Task: estimate the GGA-PBEsol result for PbGe₅Se₆ (P6̄2m).
Answer: mean atomic volume 23 Å^3/atom

Task: estimate the r²SCAN result for Rh₃Bi₂S₂ (I2₁3).
Answer: mean atomic volume 20 Å^3/atom

Task: estimate the r²SCAN result for ThMn₂B₂C (I4/mmm).
Answer: mean atomic volume 13 Å^3/atom

Task: estimate the r²SCAN result for Ba2Pd6AgSb (C2/m).
Answer: mean atomic volume 23 Å^3/atom